Simulation summary

Within DFT-r2SCAN, Cu4Zn5 in I4/mmm (remark: metallic, and in good metals electrons carry most of the heat) is found to have a ratio of bulk modulus to shear modulus of 4.01, a P-wave velocity V_P of 4.49 km/s, a shear sound velocity of 1.94 km/s, an average speed of sound of 2.20 km/s, a Θ_D of 281 K and a κ_min of 0.86 W/m·K.
C28H32CdN2O4P2S4 in P-1 was studied in r2SCAN+rVV10, where its ratio of bulk modulus to shear modulus equals 2.17, its P-wave velocity V_P equals 3.28 km/s, its shear sound velocity equals 1.75 km/s, its average speed of sound equals 1.96 km/s, its Θ_D equals 265 K and its κ_min equals 0.78 W/m·K.
ZnMnAl4Se8 in C2 was studied in DFT-r2SCAN, where its ratio of bulk modulus to shear modulus equals 1.73, its P-wave velocity V_P equals 4.24 km/s, its shear sound velocity equals 2.42 km/s, its average speed of sound equals 2.69 km/s, its Θ_D equals 275 K and its κ_min equals 0.60 W/m·K.
Within DFT-r2SCAN, intermetallic Ti3Ir2Pd in P4/mmm (remark: metallic, and in good metals electrons carry most of the heat) is found to have a ratio of bulk modulus to shear modulus of 2.68, a P-wave velocity V_P of 5.15 km/s, a shear sound velocity of 2.57 km/s, an average speed of sound of 2.89 km/s, a Θ_D of 347 K and a κ_min of 0.94 W/m·K.
intermetallic Y2Cu3GaAl4 in P-4m2 was studied in DFT-r2SCAN (remark: metallic, and in good metals electrons carry most of the heat), where its ratio of bulk modulus to shear modulus equals 2.00, its P-wave velocity V_P equals 5.58 km/s, its shear sound velocity equals 3.06 km/s, its average speed of sound equals 3.41 km/s, its Θ_D equals 391 K and its κ_min equals 0.97 W/m·K.
CaFeOS in P63mc was studied in DFT-r2SCAN, where its ratio of bulk modulus to shear modulus equals 2.40, its P-wave velocity V_P equals 5.85 km/s, its shear sound velocity equals 3.03 km/s, its average speed of sound equals 3.39 km/s, its Θ_D equals 392 K and its κ_min equals 1.0 W/m·K.
Li12Na3O16RbSi4 in I4/m was studied in DFT-r2SCAN, where its ratio of bulk modulus to shear modulus equals 1.83, its P-wave velocity V_P equals 7.01 km/s, its shear sound velocity equals 3.95 km/s, its average speed of sound equals 4.39 km/s, its Θ_D equals 601 K and its κ_min equals 1.8 W/m·K.
Within DFT-r2SCAN, NiRh2In3 in P-3m1 (remark: metallic, and in good metals electrons carry most of the heat) is found to have a ratio of bulk modulus to shear modulus of 3.80, a P-wave velocity V_P of 4.52 km/s, a shear sound velocity of 1.99 km/s, an average speed of sound of 2.25 km/s, a Θ_D of 265 K and a κ_min of 0.74 W/m·K.
scandium aluminum chromium sulfide (ScAlCr2S6) in R3 was studied in DFT-r2SCAN, where its ratio of bulk modulus to shear modulus equals 1.84, its P-wave velocity V_P equals 7.08 km/s, its shear sound velocity equals 3.97 km/s, its average speed of sound equals 4.42 km/s, its Θ_D equals 501 K and its κ_min equals 1.2 W/m·K.
Within DFT-r2SCAN, Chevrel MgMo6S8 (remark: metallic, and in good metals electrons carry most of the heat) is found to have a ratio of bulk modulus to shear modulus of 3.66, a P-wave velocity V_P of 4.40 km/s, a shear sound velocity of 1.97 km/s, an average speed of sound of 2.22 km/s, a Θ_D of 251 K and a κ_min of 0.67 W/m·K.
Within r2SCAN+rVV10, CuF20Sb2Xe4 in I-4 is found to have a ratio of bulk modulus to shear modulus of 2.10, a P-wave velocity V_P of 2.57 km/s, a shear sound velocity of 1.39 km/s, an average speed of sound of 1.55 km/s, a Θ_D of 177 K and a κ_min of 0.44 W/m·K.
Within DFT-r2SCAN, yttrium manganese iron silicide (YMnFeSi2) in I-4m2 (remark: metallic, and in good metals electrons carry most of the heat) is found to have a ratio of bulk modulus to shear modulus of 1.30, a P-wave velocity V_P of 6.36 km/s, a shear sound velocity of 3.92 km/s, an average speed of sound of 4.32 km/s, a Θ_D of 512 K and a κ_min of 1.2 W/m·K.